Computed values

r²SCAN predicts that CaNiN2 (C2/m) (remark: the magnetic order is undecided) has a net magnetic moment of 0.00 μB/formula unit.

LDA gives Eu3Mg2Cu2P4 (P-3m1) (remark: another spin order may be lower) a net magnetic moment of 20.90 μB/formula unit.

r²SCAN+rVV10 predicts that Cs2AgLaCl6 (Fm-3m) has a net magnetic moment of 0.00 μB/formula unit.

HSE06 predicts that NbMnGa (I4mm) (remark: doubtful; another spin order may be lower) has a net magnetic moment of 2.08 μB/formula unit.

r²SCAN gives Co2ZnSi (P4/mmm) a net magnetic moment of 0.00 μB/formula unit.

r²SCAN+U+rVV10 gives Mn4SiO4(TeO3)Cl2 (P21/m) a net magnetic moment of 0.00 μB/formula unit.

r²SCAN gives EuH2P2O7 (C2/c) a net magnetic moment of 7.00 μB/formula unit.

r²SCAN gives La6Co2Ga (Immm) (remark: the magnetic order is undecided) a net magnetic moment of 0.00 μB/formula unit.

PBEsol gives HfZr2Cr (Pmmm) (remark: another spin order may be lower) a net magnetic moment of 1.78 μB/formula unit.

optB86b-vdW gives vacancy-ordered double perovskite rubidium hexabromopalladate(IV) a net magnetic moment of 0.00 μB/formula unit.

r²SCAN predicts that TiNb4Mo3 (Pmmm) has a net magnetic moment of 0.00 μB/formula unit.

r²SCAN gives CsPt3Pb3Bi (R-3m) a net magnetic moment of 0.00 μB/formula unit.

r²SCAN+SOC gives gadolinium disilicate (Gd2Si2O7) (C2/m) (remark: other calculations of this phase find no net moment) a net magnetic moment of 13.95 μB/formula unit.

BLYP predicts that FeCo2Rh (I-4m2) (remark: another spin order may be lower) has a net magnetic moment of 5.75 μB/formula unit.

r²SCAN+rVV10 predicts that Ba2MgCl6 (Fm-3m) has a net magnetic moment of 0.00 μB/formula unit.

optB86b-vdW gives Pt17BO36 (P-3m1) a net magnetic moment of 0.00 μB/formula unit.

PBE gives PtIn2 (Fm-3m) a net magnetic moment of 0.00 μB/formula unit.

r²SCAN+rVV10 gives CoMnO2F2 (Cmmm) (remark: not the ground state) a net magnetic moment of 6.50 μB/formula unit.

r²SCAN gives Er2CuP2 (P63/mmc) (remark: 4f moments left out) a net magnetic moment of 0.00 μB/formula unit.

r²SCAN predicts that Sc3Ir3SnP2 (P-62m) has a net magnetic moment of 0.00 μB/formula unit.

revPBE+D3 gives manganese tungsten oxide (MnWO4) (P2/c) (remark: D3 may have made this false; in its own antiferromagnetic order) a net magnetic moment of 0.00 μB/formula unit.

r²SCAN gives ScPtCu4 (F-43m) a net magnetic moment of 0.00 μB/formula unit.

r²SCAN+rVV10 predicts that Ba2MnSe3 (Pnma) has a net magnetic moment of 0.00 μB/formula unit.

PBE gives W3CoB3 (Cmcm) a net magnetic moment of 0.00 μB/formula unit.